Computed values

Sr2MnFeO5 (Ima2) by r2SCAN+U -> cell volume (36 atoms) 482.8 Å³
ScBN2 (P-6m2, hexagonal) by r2SCAN+rVV10 -> cell volume 122.0 Å³, number of atoms in the cell 12, volume per atom 10.17 Å³
intermetallic RuIr (Pm-3m, cubic) by DFT-PBE -> cell volume 29.44 Å³, number of formula units Z 1
ordered HgS0.5Se0.5 (P63mc, hexagonal) by Stillinger-Weber (force field) -> cell volume (8 atoms) 212.5 Å³
Sr2Pd4ZnGe3 (P-4m2) by DFT-HSE06 -> cell volume 198.0 Å³, number of formula units Z 1
silver indium tantalum oxide (Ag2InTaO5) (P4mm, tetragonal) by PW91 -> cell volume (9 atoms) 134.8 Å³
Mo5Si3Te3Se7S6 (Pm, monoclinic) by r2SCAN+rVV10 -> cell volume 1214 Å³, number of formula units Z 2, volume per atom 25.29 Å³
Ba4SbAsCl2 (P2/m, monoclinic) by r2SCAN+rVV10 -> cell volume (8 atoms) 300.2 Å³, volume per atom 37.52 Å³
intermetallic TiAuIn (F-43m, cubic) by DFT-r2SCAN -> cell volume (12 atoms) 248.8 Å³
intermetallic MgMo2Au3 (P4/mmm, tetragonal) by DFT-PBEsol -> cell volume (Z = 1) 96.60 Å³
Ba2ZnF6 (I4/mmm) by DFT-PBEsol -> cell volume (18 atoms) 267.0 Å³, volume per atom 14.84 Å³
ReB3 (R-3m) by DFT-r2SCAN -> cell volume (hexagonal axes, Z = 6) 217.4 Å³
La2PtPdAs2 (P-6m2) by MACE-MPA-0 (machine-learned potential) -> cell volume 137.5 Å³, number of formula units Z 1
sodium silver ruthenium chloride (NaAgRuCl6) (P312, trigonal) by MACE-MPA-0 (machine-learned potential) -> cell volume 238.6 Å³, number of atoms in the cell 9
Co2Sn3 (P63/mmc) by DFT-PBEsol -> cell volume 180.4 Å³, number of formula units Z 2, volume per atom 18.04 Å³
In3P2As (I-4m2, tetragonal) by DFT-PBEsol -> cell volume (12 atoms) 315.3 Å³, volume per atom 26.28 Å³
Ni2SiP (Pbca, orthorhombic) by DFT-r2SCAN -> cell volume (32 atoms) 393.0 Å³
SnGeO4 (Pmmm) by rigid-ion Morse (force field) -> cell volume 128.3 Å³, number of formula units Z 2
intermetallic Ni2AuAgSn4 (C2/m, monoclinic) by MACE-MPA-0 (machine-learned potential) -> cell volume (16 atoms) 327.3 Å³
PbHf(BO3)2 (R-3, rhombohedral) by DFT-r2SCAN -> cell volume (hexagonal axes, 30 atoms) 369.0 Å³, volume per atom 12.30 Å³
NiSn(BO3)2 (R-3, rhombohedral) by r2SCAN+U -> cell volume (hexagonal axes) 284.1 Å³, number of atoms in the cell 30
scandium magnesium rhodium boride (Sc2MgRh5B2) (P4/mbm, tetragonal) by DFT-r2SCAN -> cell volume (20 atoms) 268.0 Å³, volume per atom 13.40 Å³
Na2PdClBr3 (Amm2) by DFT (LDA) -> cell volume 342.2 Å³, number of formula units Z 2
K2ZnTe2 (Ibam) by DFT-r2SCAN -> cell volume (Z = 4) 714.0 Å³
scandium molybdenum aluminum boride (Sc2Mo4Al3B6) (R-3m, rhombohedral) by DFT-PBE -> cell volume (hexagonal axes) 559.8 Å³, number of formula units Z 3, volume per atom 12.44 Å³
intermetallic PrNi5 (P6/mmm, hexagonal) by RPBE -> cell volume 88.26 Å³, number of atoms in the cell 6
β-CoAl by DFT-r2SCAN -> cell volume (Z = 1) 22.48 Å³
rubidium copper sulfide (RbCu3S2) (P-3m1, trigonal) by r2SCAN+rVV10 -> cell volume (Z = 1) 143.5 Å³
scandium molybdenum oxide (Sc2MoO6) (P42/mnm, tetragonal) by r2SCAN+rVV10 -> cell volume 208.8 Å³, number of atoms in the cell 18, volume per atom 11.60 Å³
B2 PdMg by DFT-PBEsol -> cell volume (2 atoms) 31.13 Å³, volume per atom 15.56 Å³
intermetallic BaMgCu (P4/nmm, tetragonal) by DFT-r2SCAN -> cell volume 181.9 Å³, number of atoms in the cell 6
Bi3Sb5O14 (P1, triclinic) by DFT-r2SCAN -> cell volume 338.0 Å³, number of formula units Z 1, volume per atom 15.37 Å³